Computed values

Formula, Symmetry, Functional, Result
Zr3CuZn2, "P4/mmm, no. 123", DFT-r2SCAN, principal EFG component V_zz at the Cu site -2.19 ×10²¹ V/m²; EFG asymmetry parameter η at the Cu site 0.00; magnitude of the Cu quadrupole coupling constant 11.6 MHz; highest zero-field quadrupole resonance frequency of the Cu nuclei 5.81 MHz; principal EFG component V_zz at the Zn site -0.49 ×10²¹ V/m²; EFG asymmetry parameter η at the Zn site 0.00
BaMgAgZn2, "Imm2, no. 44", DFT-r2SCAN, principal EFG component V_zz at the Ba site -0.35 ×10²¹ V/m²; EFG asymmetry parameter η at the Ba site 0.74; magnitude of the Ba quadrupole coupling constant 1.98 MHz; highest zero-field quadrupole resonance frequency of the Ba nuclei 1.08 MHz; principal EFG component V_zz at the Mg site -0.27 ×10²¹ V/m²; EFG asymmetry parameter η at the Mg site 0.88
Ca2Zn3In5, "Ibam, no. 72", DFT-r2SCAN, principal EFG component V_zz at the Ca site 1.03 ×10²¹ V/m²; EFG asymmetry parameter η at the Ca site 0.15; magnitude of the Ca quadrupole coupling constant 1.02 MHz; highest zero-field quadrupole resonance frequency of the Ca nuclei 0.218 MHz
BaCaGa, "I4mm, no. 107", DFT-r2SCAN, principal EFG component V_zz at the Ca site 1.69 ×10²¹ V/m²; magnitude of the Ca quadrupole coupling constant 1.67 MHz; highest zero-field quadrupole resonance frequency of the Ca nuclei 0.358 MHz